Computed values

Formula  Symmetry  Theory  Cell volume per atom [A^3/atom]
rhombohedral InTlF6  R-3  r²SCAN  15